{"formula": "Sr₂H₂O₂ClBr", "sg": "P3m1, trigonal", "xc": "DFT-LDA", "unit cell volume [Å³]": 142.5, "number of formula units Z": 1}
{"formula": "KTlPb₂S₃", "sg": "Pm, monoclinic", "xc": "r2SCAN meta-GGA", "unit-cell volume [Å³]": 427.7, "number of formula units Z": 2, "volume per atom [Å³]": 30.55}
{"formula": "MgAs2", "sg": "I4122", "xc": "MACE-MPA-0 (machine-learned potential)", "unit-cell volume (12 atoms) [Å³]": 295.6}
{"formula": "RbCN", "sg": "Pmmn, orthorhombic", "xc": "N12", "volume of the conventional unit cell (6 atoms) [Å³]": 159.7}
{"formula": "zircon-type neodymium vanadate", "xc": "DFT (PBEsol)", "unit cell volume [Å³]": 343.4, "number of formula units Z": 4}
{"formula": "double perovskite La₂CoRuO₆", "xc": "r2SCAN meta-GGA", "unit-cell volume (Z = 2) [Å³]": 247.8}
{"formula": "Y5PtAu4Ga30", "sg": "P4/m", "xc": "r2SCAN meta-GGA", "volume of the conventional unit cell [Å³]": 758.8, "number of formula units Z": 1}
{"formula": "Cu₂GeTeS₂", "sg": "Imm2, orthorhombic", "xc": "r2SCAN+rVV10", "volume of the conventional unit cell (12 atoms) [Å³]": 246.8}
{"formula": "ZrTiMn3Ni", "sg": "R3", "xc": "r2SCAN meta-GGA", "unit cell volume (hexagonal axes) [Å³]": 1079, "number of atoms in the cell": 72, "volume per atom [Å³]": 14.98}
{"formula": "NbSn₃", "sg": "Cmce, orthorhombic", "xc": "r2SCAN+rVV10", "cell volume [Å³]": 823.7, "number of formula units Z": 8}
{"formula": "α-quartz silicon dioxide", "xc": "MACE-MPA-0 (machine-learned potential)", "volume of the unit cell (9 atoms) [Å³]": 120.4}
{"formula": "HgCdSn2P4", "sg": "I-4", "xc": "r2SCAN+rVV10", "cell volume (16 atoms) [Å³]": 402.6}
{"formula": "Zr₅Zn₄Al", "sg": "P4/mmm, tetragonal", "xc": "HSE06 hybrid DFT", "remark": "doubtful: it relaxed to a cell whose proportions differ from the given one's by over 8%", "volume of the unit cell (Z = 1) [Å³]": 186.5, "volume per atom [Å³]": 18.65}
{"formula": "NaIrS2", "sg": "R3m", "xc": "DFT (PBEsol)", "unit cell volume (hexagonal axes, 12 atoms) [Å³]": 215.3, "volume per atom [Å³]": 17.94}
{"formula": "NaCl-type barium sulphide", "xc": "MS2", "conventional cell volume [Å³]": 262.6, "number of formula units Z": 4, "volume per atom [Å³]": 32.83}
{"formula": "Sc₄As₃", "sg": "I4̄3d, cubic", "xc": "r2SCAN meta-GGA", "unit-cell volume (Z = 4) [Å³]": 547.4, "volume per atom [Å³]": 19.55}
{"formula": "Zr₁₃Co₁₄Pb₇Te₆", "sg": "R3, rhombohedral", "xc": "r2SCAN meta-GGA", "unit cell volume (hexagonal axes) [Å³]": 2250, "number of formula units Z": 3}
{"formula": "Zn₂InAl₃O₈", "sg": "R3̄m, rhombohedral", "xc": "DFT-LDA", "volume of the unit cell (hexagonal axes, 42 atoms) [Å³]": 419.6}
{"formula": "Ti₃Co₄Ge₂Si₂", "sg": "Immm, orthorhombic", "xc": "r2SCAN meta-GGA", "unit cell volume (22 atoms) [Å³]": 287.8}
{"formula": "HgZnSeS", "sg": "Cc, monoclinic", "xc": "HSE06 hybrid DFT", "unit cell volume [Å³]": 389.3, "number of formula units Z": 4}
{"formula": "TaNi2Cu", "sg": "I4/mmm", "xc": "DFT-LDA", "unit-cell volume (8 atoms) [Å³]": 95.43, "volume per atom [Å³]": 11.93}
{"formula": "Ba₅Dy₈Zn₄O₂₁", "sg": "I4/m, tetragonal", "xc": "PBE0", "cell volume (Z = 2) [Å³]": 1077}
{"formula": "Sr3LaAl8", "sg": "R3m", "xc": "r2SCAN meta-GGA", "unit cell volume (hexagonal axes) [Å³]": 833.4, "number of formula units Z": 3, "volume per atom [Å³]": 23.15}
{"formula": "Ir2PtNi", "sg": "Pmmm", "xc": "r2SCAN meta-GGA", "cell volume [Å³]": 54.82, "number of atoms in the cell": 4}